BaZnSn (space group P6̄m2)
functional: DFT (r2SCAN)
Ba 5d PDOS at EF (states/eV/Ba atom): 0.42
Zn 3d PDOS at EF (states/eV/Zn atom): 0.003
Sn 5s PDOS at EF (states/eV/Sn atom): 0.006
Sn 5p PDOS at EF (states/eV/Sn atom): 0.21

Cu3VTe3Se (space group R3m)
functional: DFT (r2SCAN)
max. EO coefficient rij: 0.83 pm/V
maximum electro-optic figure of merit n³r: 25.1 pm/V
largest n³r divided by the dielectric constant along the field: 2.44 pm/V

Hf₂ZrNb (space group P4/mmm)
functional: DFT (r2SCAN)
EFG Vzz (Hf): 3.88 ×10²¹ V/m²
EFG asymmetry parameter η at the Hf site: 0.00
magnitude of CQ(Hf): 316 MHz
highest-frequency Hf NQR line: 67.7 MHz
EFG Vzz (Zr): -4.38 ×10²¹ V/m²
EFG asymmetry parameter η at the Zr site: 0.00

CaAu₄Sn₅ (space group Immm)
functional: DFT (r2SCAN)
Au 5d orbital occupancy per atom: 9.6
occupied Au 5d band center relative to the Fermi level: -5.16 eV
Sn 5s orbital occupancy per atom: 1.7
occupied Sn 5s band center relative to the Fermi level: -7.19 eV
Sn 5p orbital occupancy per atom: 2.7
occupied Sn 5p band center relative to the Fermi level: -3.18 eV

F-43m InAs(110) on P41212 SiO2(100)
functional: r2SCAN+rVV10
closest atomic contact across the interface: 1.83 Å

Li₂Ta₄O₁₁ (space group R3̄c)
functional: G0W0 with the Bethe-Salpeter equation (from r2SCAN)
G0W0-BSE energy of the first direct exciton: 4.91 eV
calculated electron–hole binding energy counted in the optical gap E_opt: 0.64 eV

AgInGa (space group F4̄3m)
functional: DFT (r2SCAN)
bulk modulus K: 62 GPa

CrMo₂S₄ (space group C2/c)
functional: DFT (r2SCAN)
Mo–S nearest-neighbor distance: 2.35 Å
Cr–S nearest-neighbor distance: 2.46 Å

ScW₂Fe₉ (space group R3̄m)
functional: r2SCAN+SOC
orbital magnetic moment of scandium with spins along c: -0.002 μ_B

BaZrN2 (space group P4/nmm)
functional: r2SCAN for the defects, against the other code's G0W0 band edges
p-type doping limit above the G0W0 VBM: 0.67 eV
n-type doping limit below the G0W0 CBM: -1.05 eV

MgPd₄Ag (space group C2/m)
functional: DFT (r2SCAN)
Drude plasma frequency: 4.76 eV
rms band velocity at the Fermi level: 5.46 ×10⁵ m/s
ρλ: 13.8 ×10⁻¹⁶ Ω m²
minimum plasma frequency: 4.08 eV
largest principal plasma frequency: 5.64 eV
ρ × λ (best axis): 10.8 ×10⁻¹⁶ Ω m²

V4ZnGeN2 (space group P-6m2)
functional: DFT (r2SCAN)
average QTAIM atomic volume of V: 9.6 Å3
average QTAIM atomic volume of Zn: 17.7 Å3
average QTAIM atomic volume of Ge: 18.4 Å3
average QTAIM atomic volume of N: 9.8 Å3

K2GaAs2 (space group P21/c)
functional: r2SCAN+rVV10
enthalpy of formation: -0.61 eV atom⁻¹

TiTaCrRh (space group P4mm)
functional: DFT (r2SCAN)
average QTAIM atomic volume of Ti: 10.1 Å3
average QTAIM atomic volume of Ta: 15.0 Å3
average QTAIM atomic volume of Cr: 14.1 Å3
average QTAIM atomic volume of Rh: 19.4 Å3

ZnGeAs₂ (space group P4̄m2), conduction electrons
functional: r2SCAN+SOC
remark: The undoped crystal's own electrons and holes change the coefficient by 10 μV/K or more up to 10¹⁹ per cm³ at 300 K, up to 10²⁰ at 600 K and up to 10²⁰ at 900 K, and the second set's often at heavier doping and lower temperature too. Those values hang on the overlap, and on giving electrons and holes the same relaxation time. r2SCAN can close a real gap
thermopower at 600 K for a doping level of 1e+18 cm⁻³: -8 μV/K
thermopower at 600 K for a doping level of 1e+19 cm⁻³: -15 μV/K
thermopower at 600 K for a doping level of 1e+20 cm⁻³: -61 μV/K

GeBiTe2Se (space group C2)
functional: PET-OMat-S+D3(BJ) (machine-learned potential)
minimum optical phonon frequency ω_min at the Γ point (imaginary modes negative): 19.84 1/cm